DFT results

Task: estimate the r2SCAN result for Zr3Pd3Al2 (P63/mcm).
Answer: unit cell volume (16 atoms) 285.6 Å³

Q: What does PET-OMat-S (machine-learned potential) give for HfNbRh₆ (P4/mmm)?
A: The unit-cell volume is 120.3 Å³, the number of atoms in the cell is 8 and the volume per atom is 15.04 Å³.

Task: estimate the PBE result for HfO₆Pb₂Zr (I4mm).
Answer: unit cell volume (20 atoms) 294.7 Å³

Task: estimate the vdW-DF3-opt2 result for C₈H₁₂Se₄ (P1̄).
Answer: cell volume V (24 atoms) 283.5 Å³